Calculated properties

Within DFT-r2SCAN, orthorhombic LaFeAs2 (lanthanum iron arsenide) [Pmma, #51] is found to have a states at the Fermi level of 0.34 per eV per atom.
Within DFT-HSE06, monoclinic Li5NpSe5 (lithium neptunium selenide) [C2/m, #12] is found to have a calculated band gap of 0.92 eV.
tetragonal HfFe4B4 (hafnium iron boride) [P42/nmc, #137] was studied in DFT-r2SCAN, where its states at the Fermi level per eV per atom of its element (Hf 5d) equals 0.14, its states at the Fermi level per eV per atom of its element (Fe 3d) equals 0.54 and its states at the Fermi level per eV per atom of its element (B 2p) equals 0.059.
monoclinic Hg(BF4)Cl [C2/m, #12] was studied in r2SCAN+rVV10, where its energy above hull equals 7 meV/atom, its cohesive energy equals 3.99 eV/atom, its density equals 4.77 g/cm³ and its formation energy with spin-orbit coupling equals -2.283 eV/atom.
Within r2SCAN + spin-orbit coupling, mobile holes (h⁺) in monoclinic CaSb2O4 [C2/m, #12] is found to have a Seebeck coefficient at 300 K (doping 1e+18 per cm³) of 575 μV/K, a Seebeck coefficient at 300 K (doping 1e+19 per cm³) of 377 μV/K, a Seebeck coefficient at 300 K (doping 1e+20 per cm³) of 186 μV/K and a Seebeck coefficient at 300 K (doping 1e+21 per cm³) of 57 μV/K.
hexagonal Np5Ge4 (neptunium germanide) [P63/mcm, #193] was studied in DFT-r2SCAN, where its net spin moment (with spin-orbit coupling) equals 20.61 μB per formula unit.
Within DFT-r2SCAN, monoclinic Y-Mg-Co compound Y4Mg5Co2 [P2/m, #10] is found to have a shear modulus of 16.7 GPa, a Young's modulus of 44.4 GPa, a Poisson ratio of 0.33, a density of 3.64 g/cm³, a hydrostatic bulk modulus of 43.0 GPa and a universal anisotropy index of 0.91.
Within DFT-r2SCAN, tetragonal SrRh4Ge6 (strontium rhodium germanide) [I-42m, #121] is found to have an interband ε2 (0.5 eV) of 29, an interband ε2 (0.75 eV) of 15, an interband ε2 (1 eV) of 15, an interband ε2 (1.25 eV) of 11, an interband ε2 (1.5 eV) of 11 and an interband ε2 (2 eV) of 20.
Within MS2, tetragonal Hf3NbO8 (hafnium niobium oxide) [P-4m2, #115] (-0.75% (001) biaxial strain) is found to have a volume of 10.7 Å³ per atom.
Within r2SCAN shifted to the HSE06 gap, rhombohedral Cs2TlSbF6 [R3, #146] is found to have an onset of direct absorption at 1 per μm of 4.99 eV, a calculated onset above band gap of 0.10 eV, an onset of direct absorption at 10 per μm of 5.24 eV, a direct absorption at 589 nm of 0.00 per μm and an efficiency of an ideal solar cell 0.5 μm thick by direct absorption of 0.0 %.
tetragonal HfZrCu2Si4 (hafnium zirconium copper silicide) [P4mm, #99] was studied in DFT-r2SCAN, where its unscreened plasma energy of free electrons equals 4.35 eV, its least unscreened plasma energy over polarisations equals 3.50 eV, its lowest plasmon equals 18.21 eV, its sunlight absorbed by an opaque piece equals 45 %, its daylight through a 10 nm film equals 22 % and its width of hyperbolic range equals 0.00 eV.
tetragonal ScAu2O4 (scandium gold oxide) [I41/a, #88] was studied in MACE-MPA-0 (machine-learned potential), where its shear modulus (Hill average) equals 41.32 GPa, its Young's modulus (Hill average) equals 112.4 GPa, its elastic constant C11 equals 220.4 GPa, its elastic constant C12 equals 114.3 GPa, its elastic constant C13 equals 89.10 GPa and its elastic constant C33 equals 192.6 GPa.
Within r2SCAN with HSE06 band edges, Sn-site Ga in tetragonal Ta-Fe-Pt-Sn compound Ta2FePtSn2 [I-42d, #122] is found to have a transition level above valence band (0/-1) of 0.02 eV and a transition level below conduction band (0/-1) of 1.38 eV.
Mobile electrons in tetragonal SrMgBiF (strontium magnesium bismuth fluoride) [P4/nmm, #129] was studied in HSE06 + spin-orbit coupling, where its highest power factor over relaxation time (with a coefficient of at least 100 microvolt per K, 300 K) equals 2.9 ×10¹⁰ W/(m K² s) and its highest power factor over relaxation time (with a coefficient of at least 100 microvolt per K, 600 K) equals 19 ×10¹⁰ W/(m K² s).
Mobile electrons in monoclinic Lu2WO6 (lutetium tungsten oxide) [P2/c, #13] was studied in HSE06 + spin-orbit coupling (remark: The electrons are so heavy that they may hop rather than move in bands, which the calculation assumes), where its highest power factor over relaxation time (300 K) equals 7.2 ×10¹⁰ W/(m K² s), its highest power factor over relaxation time (600 K) equals 10 ×10¹⁰ W/(m K² s) and its highest power factor over relaxation time (900 K) equals 10 ×10¹⁰ W/(m K² s).
tetragonal SnSi2As4 [P-42m, #111] (evaluated at temperature T = 600 K) was studied in DFT-r2SCAN, where its median free path (heat carriers) equals 37 nm, its median speed (heat carriers) equals 2.2 km/s and its median lifetime (heat carriers) equals 16 ps.
tetragonal Ir-Pd-In compound IrPd2In4 [I4/mmm, #139] was studied in DFT-r2SCAN, where its interband ε2 (3 eV) equals 12 and its interband ε2 (5 eV) equals 8.0.
Within DFT-r2SCAN, tetragonal W2Mo2Ge3Si5 [P4mm, #99] is found to have a resistivity from phonons at 300 K (in the basal plane) of 19.58 μΩ cm, a resistivity from phonons at 300 K (along c) of 13.04 μΩ cm, an electron-phonon coupling constant λ of 0.090 and an electrons' mean free path at 300 K of 36.08 nm.
Within DFT-r2SCAN, monoclinic Ge14Si17P [Pm, #6] is found to have a nearest neighbours (Si–P) of 2.31 Å, a nearest neighbours (Si–Si) of 2.35 Å and a nearest neighbours (Ge–Si) of 2.39 Å.
tetragonal CdSiAs2 (110)/tetragonal AgGaSe2 (110), fit 3 was studied in r2SCAN+rVV10 (remark: this method missed its lab check), where its valence offset (film less substrate) equals 0.31 eV and its conduction offset (film less substrate) equals 0.60 eV.
Within r2SCAN shifted to the HSE06 gap, LaAsO3 [P21/m] is found to have a refractive index at long wavelengths of 2.09, an electronic permittivity of 4.38, a refractive index at 589 nm of 2.15, a birefringence at long wavelengths of 0.049, a birefringence at 589 nm of 0.054 and a Abbe number of 29.
Within HSE12s, Hg3Cd3SSe5 [P3m1] is found to have a calculated smallest direct gap of 0.648 eV.
Within DFT-r2SCAN, the (100) surface plane of B19 WIr [Pmma, #51] (WIr termination above WIr) is found to have a surface energy of 2.84 J/m².
A defect pair of Ga-site Zn and a missing O atom in β-gallium oxide [C2/m, #12] was studied in DFT-HSE06, where its binding energy (positive if they attract) (Fermi level at the host's own trapped hole's level) equals 0.14 eV, its binding energy (positive if they attract) (Fermi level at mid-gap) equals 1.31 eV, its binding energy (positive if they attract) (Fermi level at the conduction band's bottom) equals 0.51 eV and its binding energy (positive if they attract) (between neutral defects) equals 2.10 eV.